InLa2Sb4 in #115 was studied in r2SCAN+rVV10, where its dNN(In–Sb) equals 2.88 Å, its shortest Sb–Sb distance equals 3.12 Å and its dNN(La–Sb) equals 3.33 Å.
Within r2SCAN, Al4Au3PdLa2 in #115 is found to have an average Bader charge of La of 1.60 e, an average Bader charge of Pd of -1.56 e, an average Bader charge of Au of -2.63 e and an average Bader charge of Al of 1.56 e.
GaCo2Ta2Sb in #122 was studied in r2SCAN, where its mh* (ab plane) equals 0.83 m_e and its hole effective mass along the c axis equals 1.7 m_e.
Within r2SCAN, FeNbAs in #216 is found to have a modulus of rigidity (G) of 105 GPa, a Young's modulus E of 269 GPa, a Poisson's ratio ν of 0.28, a crystallographic density Dx of 8.18 g cm⁻³, a bulk modulus of 202 GPa and a universal anisotropic index of 0.02.
Within r2SCAN, CoTa2 in #140 (remark: without LO-TO splitting) is found to have an ω_max(Γ) of 327 cm^-1.
Y6WO12 in R-3 was studied in r2SCAN, where its orientation-averaged linear expansion coefficient α(300 K) equals 8.1 ppm/K, its mean coefficient of linear thermal expansion from 300 to 1000 K equals 9.3 ppm/K, its coefficient of thermal expansion at 300 K in the full quasiharmonic approximation equals 8.5 ppm/K, its thermodynamic Gruneisen parameter (300 K) equals 1.54, its thermal pressure coefficient γV at 300 K equals 3.7 MPa/K and its ΔVZP/V_static equals 0.65 % of volume.
Within r2SCAN+U, AlMnF5 in #15 is found to have a valence-band hole effective mass at an angle of 5° to a of 10 m_e and a hole mass along the b-axis of 19 m_e.
Au4Ba3Sb4 in #71 was studied in r2SCAN+rVV10, where its bare Drude plasma energy equals 3.20 eV, its minimum unscreened plasma energy over polarizations equals 2.14 eV, its lowest volume plasmon energy Ep equals 11.07 eV, its solar absorptance at zero transmittance equals 52 %, its daylight transmittance of a 10 nm film equals 36 % and its hyperbolic window width equals 0.00 eV.